{"formula": "Tl2UTe2O8", "sg": "P-1", "xc": "r²SCAN", "mean Bader basin volume V_Bader of Tl [Å^3]": 30.9, "mean Bader basin volume V_Bader of U [Å^3]": 14.3, "mean Bader basin volume V_Bader of Te [Å^3]": 20.7, "mean Bader basin volume V_Bader of O [Å^3]": 15.7}
{"formula": "Ge", "xc": "r²SCAN", "mean Bader basin volume V_Bader of Ge [Å^3]": 22.8}
{"formula": "Ba2GeSb2", "sg": "C2/m", "xc": "r²SCAN+rVV10", "mean Bader basin volume V_Bader of Ba [Å^3]": 29.5, "mean Bader basin volume V_Bader of Ge [Å^3]": 27.1, "mean Bader basin volume V_Bader of Sb [Å^3]": 44.2}
{"formula": "cubic Cu2O (copper oxide)", "sg": "#227", "xc": "r²SCAN", "mean Bader basin volume V_Bader of Cu [Å^3]": 25.0, "mean Bader basin volume V_Bader of O [Å^3]": 12.5}
{"formula": "triclinic (VO)3(AsO4)2·2H2O", "sg": "#2", "xc": "r²SCAN+U", "mean Bader basin volume V_Bader of V [Å^3]": 7.1, "mean Bader basin volume V_Bader of H [Å^3]": 1.7, "mean Bader basin volume V_Bader of As [Å^3]": 7.6, "mean Bader basin volume V_Bader of O [Å^3]": 14.6}
{"formula": "C8H14Cu2N6O5", "sg": "C2/c", "xc": "r²SCAN+rVV10", "mean Bader basin volume V_Bader of Cu [Å^3]": 11.4, "mean Bader basin volume V_Bader of C [Å^3]": 6.6, "mean Bader basin volume V_Bader of O [Å^3]": 17.3, "mean Bader basin volume V_Bader of N [Å^3]": 13.6, "mean Bader basin volume V_Bader of H [Å^3]": 4.6}
{"formula": "monoclinic SrTeSe2", "sg": "#6", "xc": "r²SCAN+rVV10", "mean Bader basin volume V_Bader of Sr [Å^3]": 19.9, "mean Bader basin volume V_Bader of Te [Å^3]": 33.1, "mean Bader basin volume V_Bader of Se [Å^3]": 35.0}
{"formula": "rhombohedral NaAlTa(PO4)3", "sg": "#161", "xc": "r²SCAN", "mean Bader basin volume V_Bader of Na [Å^3]": 9.5, "mean Bader basin volume V_Bader of Al [Å^3]": 3.2, "mean Bader basin volume V_Bader of Ta [Å^3]": 8.8, "mean Bader basin volume V_Bader of P [Å^3]": 2.8, "mean Bader basin volume V_Bader of O [Å^3]": 16.2}
{"formula": "monoclinic K2BaHgF6 (potassium barium mercury fluoride)", "sg": "#14", "xc": "r²SCAN", "mean Bader basin volume V_Bader of K [Å^3]": 20.2, "mean Bader basin volume V_Bader of Ba [Å^3]": 25.5, "mean Bader basin volume V_Bader of Hg [Å^3]": 18.9, "mean Bader basin volume V_Bader of F [Å^3]": 17.8}
{"formula": "monoclinic Na3H2F", "sg": "#15", "xc": "r²SCAN", "mean Bader basin volume V_Bader of Na [Å^3]": 9.1, "mean Bader basin volume V_Bader of H [Å^3]": 16.9, "mean Bader basin volume V_Bader of F [Å^3]": 17.6}
{"formula": "tetragonal CaLa2ThN4 (calcium lanthanum thorium nitride)", "sg": "#139", "xc": "r²SCAN", "mean Bader basin volume V_Bader of Ca [Å^3]": 13.2, "mean Bader basin volume V_Bader of La [Å^3]": 19.7, "mean Bader basin volume V_Bader of Th [Å^3]": 19.5, "mean Bader basin volume V_Bader of N [Å^3]": 17.5}
{"formula": "BaSrBiSbO6", "sg": "P-1", "xc": "r²SCAN", "mean Bader basin volume V_Bader of Ba [Å^3]": 22.6, "mean Bader basin volume V_Bader of Sr [Å^3]": 17.4, "mean Bader basin volume V_Bader of Bi [Å^3]": 16.7, "mean Bader basin volume V_Bader of Sb [Å^3]": 9.1, "mean Bader basin volume V_Bader of O [Å^3]": 14.5}
{"formula": "hexagonal PuTa4O11 (plutonium tantalum oxide)", "sg": "#182", "xc": "r²SCAN+U", "mean Bader basin volume V_Bader of Pu [Å^3]": 19.7, "mean Bader basin volume V_Bader of Ta [Å^3]": 9.2, "mean Bader basin volume V_Bader of O [Å^3]": 13.3}
{"formula": "orthorhombic SrNi5Sn2 intermetallic", "sg": "#71", "xc": "r²SCAN", "mean Bader basin volume V_Bader of Sr [Å^3]": 17.5, "mean Bader basin volume V_Bader of Ni [Å^3]": 14.7, "mean Bader basin volume V_Bader of Sn [Å^3]": 21.3}
{"formula": "monoclinic Ti2V4Fe3C3 (titanium vanadium iron carbide)", "sg": "#15", "xc": "r²SCAN", "mean Bader basin volume V_Bader of Ti [Å^3]": 10.1, "mean Bader basin volume V_Bader of V [Å^3]": 9.4, "mean Bader basin volume V_Bader of Fe [Å^3]": 16.2, "mean Bader basin volume V_Bader of C [Å^3]": 10.9}
{"formula": "double perovskite Ca2NiWO6", "xc": "r²SCAN+U", "mean Bader basin volume V_Bader of Ca [Å^3]": 11.3, "mean Bader basin volume V_Bader of Ni [Å^3]": 8.7, "mean Bader basin volume V_Bader of W [Å^3]": 8.4, "mean Bader basin volume V_Bader of O [Å^3]": 12.5}
{"formula": "CuAu4Ge", "sg": "C2/m", "xc": "r²SCAN", "mean Bader basin volume V_Bader of Cu [Å^3]": 12.2, "mean Bader basin volume V_Bader of Au [Å^3]": 19.5, "mean Bader basin volume V_Bader of Ge [Å^3]": 14.8}
{"formula": "triclinic C14H17F2NO4", "sg": "#2", "xc": "r²SCAN+rVV10", "mean Bader basin volume V_Bader of C [Å^3]": 7.2, "mean Bader basin volume V_Bader of H [Å^3]": 6.3, "mean Bader basin volume V_Bader of O [Å^3]": 15.4, "mean Bader basin volume V_Bader of N [Å^3]": 10.8, "mean Bader basin volume V_Bader of F [Å^3]": 14.7}
{"formula": "cubic SrLaNi4 intermetallic", "sg": "#216", "xc": "r²SCAN", "mean Bader basin volume V_Bader of Sr [Å^3]": 15.7, "mean Bader basin volume V_Bader of La [Å^3]": 20.3, "mean Bader basin volume V_Bader of Ni [Å^3]": 15.5}
{"formula": "La2CuTi3O10", "sg": "I-4m2", "xc": "r²SCAN+U", "mean Bader basin volume V_Bader of La [Å^3]": 17.2, "mean Bader basin volume V_Bader of Cu [Å^3]": 10.6, "mean Bader basin volume V_Bader of Ti [Å^3]": 6.8, "mean Bader basin volume V_Bader of O [Å^3]": 12.7}
{"formula": "monoclinic Cd4GeS6", "sg": "#9", "xc": "r²SCAN", "mean Bader basin volume V_Bader of Cd [Å^3]": 19.6, "mean Bader basin volume V_Bader of Ge [Å^3]": 12.0, "mean Bader basin volume V_Bader of S [Å^3]": 28.6}
{"formula": "monoclinic Cu2InTe3 (copper indium telluride)", "sg": "#9", "xc": "r²SCAN+rVV10", "mean Bader basin volume V_Bader of Cu [Å^3]": 16.7, "mean Bader basin volume V_Bader of In [Å^3]": 24.2, "mean Bader basin volume V_Bader of Te [Å^3]": 36.5}
{"formula": "triclinic C18H4F10N2O", "sg": "#1", "xc": "r²SCAN+rVV10", "mean Bader basin volume V_Bader of C [Å^3]": 8.5, "mean Bader basin volume V_Bader of H [Å^3]": 6.3, "mean Bader basin volume V_Bader of O [Å^3]": 14.4, "mean Bader basin volume V_Bader of N [Å^3]": 15.6, "mean Bader basin volume V_Bader of F [Å^3]": 15.3}
{"formula": "triclinic MgMn4S6 (magnesium manganese sulfide)", "sg": "#2", "xc": "r²SCAN", "mean Bader basin volume V_Bader of Mg [Å^3]": 5.3, "mean Bader basin volume V_Bader of Mn [Å^3]": 10.8, "mean Bader basin volume V_Bader of S [Å^3]": 24.8}
{"formula": "monoclinic Ba2Cu2ZrS5 (barium copper zirconium sulfide)", "sg": "#12", "xc": "r²SCAN", "mean Bader basin volume V_Bader of Ba [Å^3]": 25.4, "mean Bader basin volume V_Bader of Cu [Å^3]": 13.0, "mean Bader basin volume V_Bader of Zr [Å^3]": 12.9, "mean Bader basin volume V_Bader of S [Å^3]": 26.7}
{"formula": "tetragonal Rh5Zn2InB2 (rhodium zinc indium boride)", "sg": "#127", "xc": "r²SCAN", "mean Bader basin volume V_Bader of Rh [Å^3]": 16.0, "mean Bader basin volume V_Bader of Zn [Å^3]": 11.8, "mean Bader basin volume V_Bader of In [Å^3]": 14.3, "mean Bader basin volume V_Bader of B [Å^3]": 6.6}
{"formula": "orthorhombic Gd2SiO4Te", "sg": "#57", "xc": "r²SCAN", "mean Bader basin volume V_Bader of Gd [Å^3]": 15.2, "mean Bader basin volume V_Bader of Si [Å^3]": 2.8, "mean Bader basin volume V_Bader of O [Å^3]": 13.3, "mean Bader basin volume V_Bader of Te [Å^3]": 35.2}
{"formula": "hexagonal ZrIrSi (zirconium iridium silicide)", "sg": "#189", "xc": "r²SCAN", "mean Bader basin volume V_Bader of Zr [Å^3]": 13.0, "mean Bader basin volume V_Bader of Ir [Å^3]": 20.9, "mean Bader basin volume V_Bader of Si [Å^3]": 14.0}
{"formula": "tetragonal LaAg5Cl8 (lanthanum silver chloride)", "sg": "#82", "xc": "r²SCAN", "mean Bader basin volume V_Bader of Ag [Å^3]": 19.9, "mean Bader basin volume V_Bader of La [Å^3]": 19.9, "mean Bader basin volume V_Bader of Cl [Å^3]": 25.0}
{"formula": "monoclinic V3PtN (vanadium platinum nitride)", "sg": "#12", "xc": "r²SCAN", "mean Bader basin volume V_Bader of V [Å^3]": 10.2, "mean Bader basin volume V_Bader of Pt [Å^3]": 19.9, "mean Bader basin volume V_Bader of N [Å^3]": 9.3}
{"formula": "TiFe4Rh", "sg": "F-43m", "xc": "r²SCAN", "mean Bader basin volume V_Bader of Ti [Å^3]": 10.2, "mean Bader basin volume V_Bader of Fe [Å^3]": 12.3, "mean Bader basin volume V_Bader of Rh [Å^3]": 18.6}
{"formula": "Mo2Co3Si Laves phase", "xc": "r²SCAN", "mean Bader basin volume V_Bader of Mo [Å^3]": 13.7, "mean Bader basin volume V_Bader of Co [Å^3]": 11.0, "mean Bader basin volume V_Bader of Si [Å^3]": 11.1}